Simulation summary

## Ba2 Hf1 O6 Sc1 [#225]
DFT (PBEsol) results
unit cell volume (Z = 4): 573.1 Å³

## Mg2 Nb1 O6 Sc1 [#123]
r2SCAN meta-GGA results
unit cell volume: 125.2 Å³
number of formula units Z: 1

## trizirconium tetranitride [#166]
DFT-LDA results
unit cell volume (hexagonal axes, 21 atoms): 249.4 Å³

## Ba24 O72 S1 Te15 [#156]
r2SCAN meta-GGA results
unit cell volume (Z = 1): 1702 Å³

## La2 N2 Pd1 [#139]
N12 results
unit cell volume (Z = 2): 173.5 Å³
volume per atom: 17.35 Å³

## Se1 Te1 Zn2 [#115]
Stillinger-Weber (force field) results
unit cell volume (4 atoms): 102.6 Å³

## Mg3ScAlN4 [P21/c]
r2SCAN meta-GGA results
unit cell volume: 838.8 Å³
number of atoms in the cell: 72

## Se1 Te5 Y4 [#12]
DFT (PBEsol) results
unit cell volume (20 atoms): 642.2 Å³